| Crystal | Space group | Theory | Remark | Result |
|---|---|---|---|---|
| Cu$_{3}$AuMg$_{2}$ | R$\bar{3}$m | EAM (force field) | doubtful: it relaxed to a cell whose proportions differ from the given one's by over 8% | elastic tensor component C$_{44}$ 33.15 GPa; Poisson's ratio (Hill) 0.356; polycrystalline longitudinal sound velocity 4.403 km s⁻¹; S-wave velocity of the polycrystalline material 2.082 km s⁻¹; Debye characteristic temperature from elastic data 276.2 K |
| MgTiCuIn | P4mm | PET-OMat-S (machine-learned potential) | - | elastic tensor component C$_{44}$ 48.00 GPa; Poisson's ratio (Hill) 0.277; polycrystalline longitudinal sound velocity 4.700 km s⁻¹; S-wave velocity of the polycrystalline material 2.611 km s⁻¹; Debye characteristic temperature from elastic data 331.1 K |
| Sn$_{6}$Ge$_{5}$Si | P3m1 | SevenNet-l3i5 (machine-learned potential) | - | elastic tensor component C$_{44}$ 15.21 GPa; Poisson's ratio (Hill) 0.347; Vickers hardness (empirical model) 2.417 GPa; polycrystalline longitudinal sound velocity 3.628 km s⁻¹; S-wave velocity of the polycrystalline material 1.756 km s⁻¹; Debye characteristic temperature from elastic data 190.3 K |
| CrScSr$_{3}$O$_{6}$ | R$\bar{3}$c | rigid-ion Morse (force field) | not the ground state | elastic tensor component C$_{44}$ 45.40 GPa; Poisson's ratio (Hill) 0.269 |